Computed values

DFT (PBEsol) run on InFeF6 (space group P-1) (remark: doubtful) finished: reciprocal of the direction-averaged inverse hole effective mass = 1.919 m_0
DFT (PBEsol) run on TiAg2MgSe4 (space group I-4) finished: reciprocal of the direction-averaged inverse hole effective mass = 0.892 m_0, GH = 9.76 GPa, Young's modulus E in the Hill approximation = 27.65 GPa, c11 = 66.51 GPa, c12 = 50.23 GPa